r2SCAN + spin-orbit coupling gives MnAgS2 (P63/mmc, No. 194) an anisotropy constant K of -0.28 MJ/m³ and a MAE of -0.14 meV per magnetic atom.
r2SCAN gives Au3Y (Pmmn, No. 59) a bulk modulus B0 of 112 GPa.
HSE06 predicts that Bi2RbCs2Cl9 (P321, No. 150) has a calculated minimum direct band gap of 3.93 eV, a calculated band gap with SOC of 2.82 eV and a calculated minimum direct band gap with spin-orbit coupling of 2.97 eV.
r2SCAN with HSE06 band edges gives interstitial Ca in Ca6HfO8 (Fm-3m) (in the growth that favours it most) (remark: further charges may be stable) a formation energy with the Fermi level at midgap of -2.37 eV.
Experimentally, TiCu (amorphous) has a density of 6.25 g/cm³. PBEsol predicts that TiCu (P4/nmm) has a D_calc of 6.61 g cm⁻³, a signed distance to the hull of all other phases (positive above) of 154 meV atom⁻¹ and a N(EF) of 0.96 per eV per atom.
r2SCAN predicts that Al2GeTe (I-42d, No. 122) has a total magnetic moment per atom of 0.0 μB per atom.
r2SCAN+rVV10 with HSE06 band edges predicts that P63/mmc K3P(0001) on P63/mmc MoSe2(0001) has a hole barrier from K3P into MoSe2 of 0.706 eV and an electron barrier from MoSe2 into K3P of 0.178 eV.
r2SCAN gives Sn3Sc9C2 (P-3m1, No. 164) a Drude plasma frequency of 2.10 eV, a square root of the mean-square Fermi velocity of 2.16 ×10⁵ m/s, a resistivity–mean free path product (ρλ) of 26.9 ×10⁻¹⁶ Ω m², a ħω_p,min of 1.60 eV, a maximum Drude plasma frequency of 2.30 eV and a resistivity–mean free path product along the best axis of 22.9 ×10⁻¹⁶ Ω m².